Computed values

1. SrAu₃In₃ (Pmmn): PBEsol with spin–orbit coupling superconducting transition temperature for μ* = 0.10 0.37 K, superconducting transition temperature for μ* = 0.16 0.00 K
2. MnV₃Se₈ (P3̄m1): rVV10 formation energy -0.57 eV per atom
3. strontium thiogallate (SrGa₂S₄) (Fddd): DFT-r2SCAN (remark: without LO-TO splitting) maximum zone-center phonon frequency (no LO-TO splitting) 408 cm-1
4. Ba₃Cr₂MoO₉(101̄0) surface (P6₃/mmc), terminated by 2 O over Ba₂Cr₂O₂: r²SCAN+U surface energy 1.26 J m⁻²
5. Ba₂CoRuO₆ (C2/m): r²SCAN+U and HSE06 optical dielectric constant 5.95, phonon contribution to the static permittivity 17.3, n 2.44, optical birefringence 0.410, electronic zero-frequency reflectivity R(0) 0.175, optical polarizability 19.8 Å³ per formula unit
6. CaMnO₂ (R3̄m): r²SCAN+U elastic tensor component C11 231 GPa, elastic tensor component C12 99.8 GPa, elastic tensor component C13 81.7 GPa, elastic tensor component C33 238 GPa, elastic tensor component C44 65.4 GPa, elastic tensor component C14 -15.8 GPa
7. Ba₂AuZn₂ (C2/m): DFT-r2SCAN elastic tensor component C44 10.7 GPa, elastic tensor component C55 10.2 GPa, elastic tensor component C66 9.7 GPa, elastic tensor component C15 -3.0 GPa, elastic tensor component C25 -1.8 GPa, elastic tensor component C35 -5.9 GPa
8. Ni2Ge (P63/mmc): PBEsol+DMFT at 600 K with a fixed double counting, paramagnetic gap in the paramagnetic DMFT spectral function 0.0 eV, DMFT quasiparticle mass enhancement m*/mb 1.37, DMFT Sommerfeld coefficient Cel/T per formula unit 5.7 mJ/(mol K²), maximum instantaneous local moment along a single axis (DMFT) 0.99 μ_B, DMFT long-time local moment along one axis in the paramagnetic state, maximum over sites 0.10 μ_B
9. LiHgI₃ (Cmc2₁): r²SCAN+rVV10 per-atom electron population of the occupied Hg(5d) states 10, centre of gravity of the occupied Hg 5d states with respect to the top of the valence band -6.13 eV, per-atom electron population of the occupied I(5p) states 5.5, centre of gravity of the occupied I 5p states with respect to the top of the valence band -1.44 eV
10. Hf₄PdN₂ (Cmcm): DFT-r2SCAN R(450 nm) 42 %, R(550 nm) 48 %, R(633 nm) 50 %, R(650 nm) 51 %
11. L12 FePt3 (Pm-3m), -1.6% biaxial strain in the (001) plane: PET-OMat-S (machine-learned potential) (remark: not the ground state) total energy per atom referenced to zero strain 6.069 meV per atom, mean in-plane normal stress in the tension-positive convention -4.301 GPa
12. ThPb (I41/amd): DFT-r2SCAN ε″ (interband, 0.5 eV) 77, ε″ (interband, 0.75 eV) 50, ε″ (interband, 1 eV) 38, ε″ (interband, 1.25 eV) 30, ε″ (interband, 1.5 eV) 24, ε″ (interband, 2 eV) 22
13. Ti6Ni16Si7 (Fm-3m): DFT-r2SCAN formation energy -0.72 eV per atom
14. Zn5Ga12Al2 (C2/m): DFT-r2SCAN Vzz(Al) 1.08 ×10²¹ V/m², asymmetry parameter of the electric field gradient at Al 0.28, magnitude of the Al quadrupole coupling constant 3.82 MHz, highest zero-field quadrupole resonance frequency of the Al nuclei 1.13 MHz
15. Y₂Si₃Al₃ (Pmmm): DFT-HSE06 lowest optical phonon frequency at Γ (imaginary shown as negative) -90.07 cm-1
16. Hf₅Fe₄Pt (P4/mmm): r²SCAN with spin–orbit coupling magnetocrystalline anisotropy constant 1.75 MJ/m³, magnetocrystalline anisotropy energy 0.44 meV per magnetic atom